Computed values

| compound | space group | method | remark | result |
|---|---|---|---|---|
| Pb3Hg3S2Se4 | P-3m1 | HSE06 hybrid DFT | - | unit-cell volume (12 atoms) 304.2 Å³; volume per atom 25.35 Å³ |
| Sn2Rh | No. 140 | MACE-MPA-0 (machine-learned potential) | - | unit cell volume 241.6 Å³; number of atoms in the cell 12 |
| alpha-cristobalite SiO2 | No. 92 | DFT (PBE) | - | volume of the conventional unit cell 184.3 Å³; number of formula units Z 4 |
| HfSi3O8 | No. 42 | MACE-MPA-0 (machine-learned potential) | - | cell volume 994.1 Å³; number of atoms in the cell 48; volume per atom 20.71 Å³ |
| MoPbLi2Cl8 | No. 2 | r²SCAN+U+rVV10 | - | unit-cell volume (Z = 1) 294.7 Å³ |
| Ti2PtS3Se3 | No. 156 | DFT-LDA | - | unit cell volume (Z = 1) 171.7 Å³ |
| OsLiO3 | No. 150 | r2SCAN meta-GGA | - | unit cell volume (20 atoms) 221.0 Å³; volume per atom 11.05 Å³ |
| CsCl-type AgSc | - | MACE-MPA-0 (machine-learned potential) | - | volume of the conventional unit cell (Z = 1) 40.89 Å³; volume per atom 20.44 Å³ |
| Ta4NbFe | C2/m | HSE12s | doubtful | unit cell volume (12 atoms) 210.0 Å³ |
| WCsIF6 | No. 160 | r2SCAN meta-GGA | - | unit cell volume (hexagonal axes) 711.5 Å³; number of atoms in the cell 27 |
| Ga2Sr3Se6 | No. 15 | r²SCAN+rVV10 | - | unit cell volume 1212 Å³; number of formula units Z 4 |
| Pt3FeCo4 | No. 139 | PET-OMat-S (machine-learned potential) | - | cell volume (Z = 2) 207.6 Å³ |
| Ta4Si | No. 69 | r2SCAN meta-GGA | - | unit cell volume (80 atoms) 1366 Å³ |
| Au3Ti | No. 139 | PET-OMat-S (machine-learned potential) | - | unit cell volume 138.4 Å³; number of atoms in the cell 8; volume per atom 17.30 Å³ |
| MnCo4AgTe2Se6 | No. 160 | MACE-MPA-0 (machine-learned potential) | - | conventional cell volume (hexagonal axes, Z = 3) 840.5 Å³ |
| TaTi2Ge2 | No. 127 | PET-OMAD-S (machine-learned potential) | - | unit cell volume 156.7 Å³; number of atoms in the cell 10; volume per atom 15.67 Å³ |
| NiRu | No. 123 | DFT (PBEsol) | - | cell volume V 23.82 Å³; number of atoms in the cell 2 |
| BiSnAg2Au2 | No. 63 | r2SCAN meta-GGA | - | cell volume V (Z = 4) 510.4 Å³; volume per atom 21.27 Å³ |
| Hf3Cu | P4/mmm | PET-OMat-S (machine-learned potential) | - | unit cell volume 78.14 Å³; number of formula units Z 1 |
| ordered PbSe0.5Te0.5 | No. 6 | GFN1-xTB (tight binding) | - | cell volume 339.4 Å³; number of atoms in the cell 12 |
| PtIrSc2 | No. 123 | r2SCAN meta-GGA | - | cell volume (Z = 1) 68.52 Å³ |
| YK3F6 | No. 14 | r2SCAN meta-GGA | - | unit cell volume (Z = 2) 369.8 Å³ |
| TiSc4O8 | No. 12 | r2SCAN meta-GGA | - | cell volume (26 atoms) 316.3 Å³; volume per atom 12.16 Å³ |
| YLi6N3 | No. 12 | HSE06 hybrid DFT | - | volume of the unit cell (Z = 4) 415.2 Å³ |
| MgCd4Te5 | I-4m2 | r2SCAN meta-GGA | - | unit-cell volume 699.0 Å³; number of formula units Z 2; volume per atom 34.95 Å³ |
| NbTaS5 | No. 38 | DFT (PBEsol) | - | conventional cell volume (Z = 2) 333.4 Å³; volume per atom 23.82 Å³ |
| Pt4LaBa | No. 216 | optPBE-vdW | - | unit cell volume 507.7 Å³; number of formula units Z 4 |
| Ta2CCl2 | No. 166 | r2SCAN meta-GGA | - | unit-cell volume (hexagonal axes) 265.4 Å³; number of formula units Z 3 |
| ZnGeBiAs | No. 160 | r²SCAN+rVV10 | - | unit cell volume (hexagonal axes, 12 atoms) 323.9 Å³ |
| Al4InAs4Sb | No. 119 | r2SCAN meta-GGA | - | cell volume V (20 atoms) 503.4 Å³ |
| ordered GeS0.5Te0.5 | No. 122 | r2SCAN meta-GGA | - | unit cell volume 412.2 Å³; number of atoms in the cell 16 |
| Ga2InAlSbAs3 | No. 6 | r2SCAN meta-GGA | - | cell volume 205.0 Å³; number of formula units Z 1 |